Calculated properties

formula & space group & method & remark & result \\
\hline
chalcopyrite magnesium germanium phosphide & - & r2SCAN + SOC & - & intrinsic S_aa(900 K) -185 μV/K; intrinsic Seebeck coefficient along the c axis at 900 K -282 μV/K \\
orthorhombic RbAuTe & Pmma, no. 51 & r2SCAN + SOC & The undoped crystal's own electrons and holes change the coefficient by 10 μV/K or more up to 10¹⁸ per cm³ at 900 K, and the second set's often at heavier doping and lower temperature too. Those values hang on the gap, and on giving electrons and holes the same relaxation time. r2SCAN usually makes a gap too narrow. HSE06 gives these bands a gap of 1.40 eV & Seebeck coefficient S of the undoped material at 600 K -123 μV/K; Seebeck coefficient S of the undoped material at 900 K -109 μV/K \\
monoclinic Ag2Al2Te3S & C2, no. 5 & r2SCAN + SOC & - & Seebeck coefficient S of the undoped material at 900 K -682 μV/K \\
trigonal magnesium antimonide & P-3m1, no. 164 & HSE06 + SOC & - & Seebeck coefficient S of the undoped material at room temperature -176 μV/K; Seebeck coefficient S of the undoped material at 600 K -170 μV/K; Seebeck coefficient S of the undoped material at 900 K -168 μV/K \\
BaPtF & R-3m & r2SCAN + SOC & The undoped crystal's own electrons and holes change the coefficient by 10 μV/K or more up to 10¹⁹ per cm³ at 600 K and up to 10²⁰ at 900 K, and the second set's often at heavier doping and lower temperature too. Those values, of which some even have their sign reversed, hang on the gap, and on giving electrons and holes the same relaxation time. r2SCAN usually makes a gap too narrow. HSE06 gives these bands a gap of 0.75 eV & Seebeck coefficient S of the undoped material at room temperature -601 μV/K; Seebeck coefficient S of the undoped material at 600 K -292 μV/K; Seebeck coefficient S of the undoped material at 900 K -206 μV/K \\
hexagonal BaSb & P-62m, no. 189 & r2SCAN + SOC & The undoped crystal's own electrons and holes change the coefficient by 10 μV/K or more up to 10¹⁹ per cm³ at 600 K and up to 10²⁰ at 900 K, and the second set's often at heavier doping and lower temperature too. Those values, of which some even have their sign reversed, hang on the gap, and on giving electrons and holes the same relaxation time. r2SCAN usually makes a gap too narrow. HSE06 gives these bands a gap of 0.50 eV & Seebeck coefficient S of the undoped material at room temperature -325 μV/K; Seebeck coefficient S of the undoped material at 600 K -247 μV/K; Seebeck coefficient S of the undoped material at 900 K -238 μV/K \\
triclinic Ba8Bi4O17 & P1, no. 1 & r2SCAN + SOC & The undoped crystal's own electrons and holes change the coefficient by 10 μV/K or more up to 10¹⁸ per cm³ at 900 K, and the second set's often at heavier doping and lower temperature too. Those values hang on the gap, and on giving electrons and holes the same relaxation time. r2SCAN usually makes a gap too narrow. HSE06 gives these bands a gap of 1.60 eV & Seebeck coefficient S of the undoped material at 600 K -155 μV/K; Seebeck coefficient S of the undoped material at 900 K -123 μV/K \\
monoclinic Cu2CdSiTeSe3 & Cm, no. 8 & r2SCAN + SOC & The undoped crystal's own electrons and holes change the coefficient by 10 μV/K or more up to 10¹⁸ per cm³ at 600 K and up to 10¹⁹ at 900 K, and the second set's often at heavier doping and lower temperature too. Those values, of which some even have their sign reversed, hang on the gap, and on giving electrons and holes the same relaxation time. r2SCAN usually makes a gap too narrow. HSE06 gives these bands a gap of 1.28 eV & Seebeck coefficient S of the undoped material at 600 K -384 μV/K; Seebeck coefficient S of the undoped material at 900 K -262 μV/K \\